Calculated properties

Task: estimate the DFT-r2SCAN result for Cu6ZnIn in Pmm2.
Answer: R(450 nm) 51 %, R(550 nm) 79 %, R(633 nm) 90 % and R(650 nm) 90 %

Task: estimate the DFT-r2SCAN result for ThNi2Si2 in I4/mmm.
Answer: R(450 nm) 46 %, R(550 nm) 48 %, R(633 nm) 47 % and R(650 nm) 46 %

Q: What does DFT-r2SCAN give for DyMn6Ge6 in P6/mmm?
A: The R(450 nm) is 46 %, the R(550 nm) is 48 %, the R(633 nm) is 55 % and the R(650 nm) is 55 %.

Q: What does DFT-r2SCAN give for Mg2RuAl3 in P6_3/mmc?
A: The R(450 nm) is 53 %, the R(550 nm) is 55 %, the R(633 nm) is 56 % and the R(650 nm) is 56 %.

Task: estimate the DFT-r2SCAN result for Hf4C2AsP in P-6m2.
Answer: R(450 nm) 39 %, R(550 nm) 40 %, R(633 nm) 43 % and R(650 nm) 43 %

Task: estimate the DFT-r2SCAN result for Mg14GaSi in P-6m2.
Answer: R(450 nm) 86 %, R(550 nm) 86 %, R(633 nm) 86 % and R(650 nm) 86 %

Q: What does DFT-r2SCAN give for Sr2YPd4Sb3 in P-4m2?
A: The R(450 nm) is 35 %, the R(550 nm) is 42 %, the R(633 nm) is 46 % and the R(650 nm) is 46 %.

Task: estimate the DFT-r2SCAN result for Ca2Ni3Ga4 in Fmmm.
Answer: R(450 nm) 53 %, R(550 nm) 63 %, R(633 nm) 66 % and R(650 nm) 66 %

Task: estimate the r²SCAN+rVV10 result for BiGeTe3 in P2_1/m.
Answer: R(450 nm) 63 %, R(550 nm) 60 %, R(633 nm) 53 % and R(650 nm) 51 %

Task: estimate the DFT-r2SCAN result for Ca2Zn3InGa4 in P-4m2.
Answer: R(450 nm) 58 %, R(550 nm) 54 %, R(633 nm) 58 % and R(650 nm) 59 %

Task: estimate the DFT-r2SCAN result for MnNi2Zn in Fm-3m.
Answer: R(450 nm) 43 %, R(550 nm) 52 %, R(633 nm) 54 % and R(650 nm) 56 %

Q: What does DFT-r2SCAN give for ZrAl3 in Pmmn?
A: The R(450 nm) is 57 %, the R(550 nm) is 53 %, the R(633 nm) is 52 % and the R(650 nm) is 53 %.

Task: estimate the DFT-r2SCAN result for MgCu2 in P63/mmc.
Answer: R(450 nm) 67 %, R(550 nm) 76 %, R(633 nm) 80 % and R(650 nm) 82 %

Task: estimate the DFT-r2SCAN result for CaIr4Si3 in P4/mmm.
Answer: R(450 nm) 52 %, R(550 nm) 44 %, R(633 nm) 45 % and R(650 nm) 46 %

Task: estimate the DFT-r2SCAN result for Ti2FeRu in Fm-3m.
Answer: R(450 nm) 62 %, R(550 nm) 60 %, R(633 nm) 60 % and R(650 nm) 60 %

Task: estimate the DFT-r2SCAN result for YCo3Zn2 in P6/mmm.
Answer: R(450 nm) 52 %, R(550 nm) 56 %, R(633 nm) 57 % and R(650 nm) 57 %

Q: What does DFT-r2SCAN give for Ti5Ir3 in P4/mmm?
A: The R(450 nm) is 53 %, the R(550 nm) is 58 %, the R(633 nm) is 56 % and the R(650 nm) is 56 %.

Q: What does DFT-r2SCAN give for D023 Cu3Zn?
A: The R(450 nm) is 51 %, the R(550 nm) is 78 %, the R(633 nm) is 91 % and the R(650 nm) is 93 %.

Task: estimate the DFT-r2SCAN result for LaAu9In2 in R-3m.
Answer: R(450 nm) 58 %, R(550 nm) 57 %, R(633 nm) 62 % and R(650 nm) 64 %

Task: estimate the DFT-r2SCAN result for La2Pt4GaAl in P-3m1.
Answer: R(450 nm) 44 %, R(550 nm) 41 %, R(633 nm) 52 % and R(650 nm) 54 %

Q: What does DFT-r2SCAN give for GdRu2Ge2 in I4/mmm?
A: The R(450 nm) is 41 %, the R(550 nm) is 46 %, the R(633 nm) is 48 % and the R(650 nm) is 48 %.

Task: estimate the DFT-r2SCAN result for Ag2Ga6Al in P-6m2.
Answer: R(450 nm) 93 %, R(550 nm) 91 %, R(633 nm) 90 % and R(650 nm) 91 %

Task: estimate the DFT-r2SCAN result for La2NiGa12 in P4/nbm.
Answer: R(450 nm) 61 %, R(550 nm) 58 %, R(633 nm) 58 % and R(650 nm) 58 %

Q: What does DFT-r2SCAN give for ScNiSb2 in P4/nmm?
A: The R(450 nm) is 53 %, the R(550 nm) is 58 %, the R(633 nm) is 58 % and the R(650 nm) is 58 %.

Task: estimate the DFT-r2SCAN result for Sc5RhPt2 in Pbam.
Answer: R(450 nm) 40 %, R(550 nm) 45 %, R(633 nm) 51 % and R(650 nm) 52 %

Q: What does DFT-r2SCAN give for Re2SbO6 in C2/c?
A: The R(450 nm) is 24 %, the R(550 nm) is 22 %, the R(633 nm) is 26 % and the R(650 nm) is 27 %.

Q: What does DFT-r2SCAN give for La8PdAl2 in C2/m?
A: The R(450 nm) is 64 %, the R(550 nm) is 65 %, the R(633 nm) is 64 % and the R(650 nm) is 64 %.

Q: What does DFT-r2SCAN give for Cu2PtSi in Imm2?
A: The R(450 nm) is 49 %, the R(550 nm) is 56 %, the R(633 nm) is 61 % and the R(650 nm) is 61 %.

Q: What does DFT-r2SCAN give for BaRuIrP2 in I-4m2?
A: The R(450 nm) is 35 %, the R(550 nm) is 43 %, the R(633 nm) is 47 % and the R(650 nm) is 47 %.

Q: What does DFT-r2SCAN give for AgGa2Sn2 in P4/mbm?
A: The R(450 nm) is 82 %, the R(550 nm) is 80 %, the R(633 nm) is 81 % and the R(650 nm) is 81 %.

Task: estimate the DFT-r2SCAN result for Ti2Co4Ga3 in P-3m1.
Answer: R(450 nm) 55 %, R(550 nm) 53 %, R(633 nm) 52 % and R(650 nm) 50 %

Task: estimate the DFT-r2SCAN result for Ta5NbW6 in Immm.
Answer: R(450 nm) 49 %, R(550 nm) 48 %, R(633 nm) 54 % and R(650 nm) 57 %